Computed values

BeLiNaO2 [#57]
functional: r2SCAN+rVV10
unit cell volume (20 atoms): 210.0 Å³